Simulation summary

Formula; Symmetry; System; Functional; Molecular NH3 adsorption energy (DFT, r2SCAN) [eV]
Sr3Tl2Sn; Cmmm, #65; (1 3 1) surface; r2SCAN; -0.75
CaMg4Sn2; P4_2/mnm, #136; (2 2 1) surface; r2SCAN; -0.93
CaZnGe; P63/mmc; (0001) surface; r2SCAN; -0.87